compound & symmetry & case & functional & basal-plane ρ$_{e}$-ph at 300 K [μΩ cm] & e-ph resistivity at 300 K (I ∥ c) [μΩ cm] & dimensionless electron–phonon coupling λ$_{el}$-ph & electronic mean free path at T = 300 K [nm] & experiment \\
\hline
Ti$_{2}$SiC MAX phase & - & - & PBEsol & 13.50 & 14.64 & 0.297 & 10.01 & - \\
NbWGe2Si2 & P4mm & - & r²SCAN & 13.67 & 51.59 & 0.202 & 13.02 & - \\
TaTi3C2N2 & P-6m2 & - & r²SCAN & 50.30 & 30.82 & 0.747 & 3.735 & - \\
Ni$_{2}$ZrSi$_{2}$ & No. 139 & +1.5% uniaxial strain along [001] & PBEsol & 15.63 & 8.664 & 0.270 & 8.679 & - \\
Pt$_{2}$LaAs$_{2}$ & No. 139 & - & r²SCAN & 23.77 & 52.34 & 0.787 & 4.772 & - \\
MoN & No. 194 & at 4.5 GPa & r²SCAN & 12.51 & 52.29 & 0.699 & 4.961 & - \\
GaNiSrGe$_{2}$ & No. 107 & on the lattice of SrNiSnGe2 & r²SCAN & 28.54 & 21.86 & 0.375 & 8.586 & - \\
Ta2GeC & P63/mmc & - & r²SCAN & 19.78 & 15.92 & 0.381 & 8.772 & - \\
Pd & Fm-3m & -1.5% biaxial strain in the (111) plane & PBEsol & 6.924 & 7.960 & 0.327 & 8.248 & unstrained Pd (Fm-3m): resistivity = 10.5 μΩ cm (electrical conductivity), resistivity = 10.8 μΩ cm (293 K) \\
In$_{3}$PdLa & No. 107 & - & r²SCAN & 25.74 & 35.16 & 0.538 & 6.222 & - \\
AlZr$_{3}$C$_{2}$ MAX phase & No. 194 & - & r²SCAN & 23.69 & 129.5 & 0.398 & 8.185 & - \\
Zn$_{3}$RhSc$_{2}$ & No. 166 & - & r²SCAN & 36.34 & 46.63 & 0.694 & 2.891 & - \\
YMgRh2Ge2 & P-3m1 & - & r²SCAN & 17.14 & 26.86 & 0.390 & 6.986 & - \\